PuY2Rb3O6 in C2/m, No. 12 | r2SCAN meta-GGA | Pu-projected spin moment magnitude from a calculation with spin-orbit coupling: 4.21 μ_B
Cs2RhU3O12 in R-3m | r2SCAN meta-GGA | Rh-projected spin moment magnitude from a calculation with spin-orbit coupling: 0.49 μ_B
Zn3TlRb4F12 in Im-3m, No. 229 | r2SCAN meta-GGA | Tl-projected spin moment magnitude from a calculation with spin-orbit coupling: 0.18 μ_B
CoSr4SbO8 in Cmmm, No. 65 | r2SCAN+U | Co-projected spin moment magnitude from a calculation with spin-orbit coupling: 2.99 μ_B
InAu2Ti3 in P4/mmm, No. 123 | r2SCAN meta-GGA | Ti-projected spin moment magnitude from a calculation with spin-orbit coupling: 0.84 μ_B
UPbK2Te4 in P2/m, No. 10 | r2SCAN+rVV10 | U-projected spin moment magnitude from a calculation with spin-orbit coupling: 2.04 μ_B
BiTi4S8 in F-43m | r2SCAN meta-GGA | Ti-projected spin moment magnitude from a calculation with spin-orbit coupling: 0.59 μ_B | total spin magnetic moment with spin-orbit coupling: 2.98 μB per formula unit
SnRuSbO6 in P42nm | r2SCAN meta-GGA | Ru-projected spin moment magnitude from a calculation with spin-orbit coupling: 0.64 μ_B
PdAc3O6 in P-1, No. 2 | r2SCAN meta-GGA | Pd-projected spin moment magnitude from a calculation with spin-orbit coupling: 0.39 μ_B
SnMoP2O8 in C2/m, No. 12 | r2SCAN+U | Mo-projected spin moment magnitude from a calculation with spin-orbit coupling: 1.09 μ_B
HfMnAu6 in C2/m | r2SCAN meta-GGA | Mn-projected spin moment magnitude from a calculation with spin-orbit coupling: 4.35 μ_B | total spin magnetic moment with spin-orbit coupling: 4.39 μB per formula unit
CsIrV2O8 in P-3 | r2SCAN meta-GGA | Ir-projected spin moment magnitude from a calculation with spin-orbit coupling: 0.66 μ_B | total spin magnetic moment with spin-orbit coupling: 1.71 μB per formula unit
MnNiAc2O6 in C2/m, No. 12 | r2SCAN+U | Ni-projected spin moment magnitude from a calculation with spin-orbit coupling: 1.63 μ_B | Mn-projected spin moment magnitude from a calculation with spin-orbit coupling: 2.75 μ_B | total spin magnetic moment with spin-orbit coupling: 5.00 μB per formula unit
Cs2PdPu3O12 in C2/m | r2SCAN meta-GGA | Pd-projected spin moment magnitude from a calculation with spin-orbit coupling: 0.42 μ_B | total spin magnetic moment with spin-orbit coupling: 3.80 μB per formula unit
PuU3Tl4Se8 in R-3m, No. 166 | r2SCAN+rVV10 | U-projected spin moment magnitude from a calculation with spin-orbit coupling: 2.42 μ_B | Pu-projected spin moment magnitude from a calculation with spin-orbit coupling: 4.76 μ_B | total spin magnetic moment with spin-orbit coupling: 7.75 μB per formula unit
NpTlLiI6 in P-31c, No. 163 | r2SCAN+U | Np-projected spin moment magnitude from a calculation with spin-orbit coupling: 3.03 μ_B | total spin magnetic moment with spin-orbit coupling: 2.91 μB per formula unit
PuNpCsCl6 in C2/c, No. 15 | r2SCAN+rVV10 | Np-projected spin moment magnitude from a calculation with spin-orbit coupling: 3.69 μ_B | Pu-projected spin moment magnitude from a calculation with spin-orbit coupling: 5.08 μ_B
ytterbium gallium garnet (Ga5Yb3O12) | r2SCAN meta-GGA | Yb-projected spin moment magnitude from a calculation with spin-orbit coupling: 0.85 μ_B
PaAc2Cs2Se6 in C2/m, No. 12 | r2SCAN+rVV10 | Pa-projected spin moment magnitude from a calculation with spin-orbit coupling: 0.89 μ_B | total spin magnetic moment with spin-orbit coupling: 0.93 μB per formula unit
Pa2CsBr8 in P-1, No. 2 | r2SCAN+rVV10 | Pa-projected spin moment magnitude from a calculation with spin-orbit coupling: 1.12 μ_B | total spin magnetic moment with spin-orbit coupling: 2.89 μB per formula unit
Pt8PdRu2 in C2/m, No. 12 | r2SCAN meta-GGA | Ru-projected spin moment magnitude from a calculation with spin-orbit coupling: 0.39 μ_B
HfAm6O12 in R-3, No. 148 | r2SCAN meta-GGA | Am-projected spin moment magnitude from a calculation with spin-orbit coupling: 4.92 μ_B | total spin magnetic moment with spin-orbit coupling: 33.02 μB per formula unit
ZnIrMnV in F-43m, No. 216 | r2SCAN meta-GGA | V-projected spin moment magnitude from a calculation with spin-orbit coupling: 1.32 μ_B | Mn-projected spin moment magnitude from a calculation with spin-orbit coupling: 3.44 μ_B | Ir-projected spin moment magnitude from a calculation with spin-orbit coupling: 0.26 μ_B | total spin magnetic moment with spin-orbit coupling: 2.22 μB per formula unit
Pt3Ni in Pmmn, No. 59 | r2SCAN meta-GGA | Ni-projected spin moment magnitude from a calculation with spin-orbit coupling: 0.97 μ_B | Pt-projected spin moment magnitude from a calculation with spin-orbit coupling: 0.23 μ_B | total spin magnetic moment with spin-orbit coupling: 1.57 μB per formula unit